First-principles data

r²SCAN gives Sc2Ir6C in Fm-3m an interband ε2 at 3 eV of 24 and an interband ε2 at 5 eV of 12.

r2SCAN+rVV10 gives monoclinic Al2 Ba2 La1 P4 in C2/m an interband ε2 at 3 eV of 7.0 and an interband ε2 at 5 eV of 11.